First-principles data

Q: What does WC give for Hf3Ti3Cr2N8 [Immm] (remark: another spin order may be lower)?
A: The total spin moment per formula unit is 5.16 μB.

Q: What does r2SCAN give for cubic RbAlO2 [Fd-3m]?
A: The total spin moment per formula unit is 0.00 μB.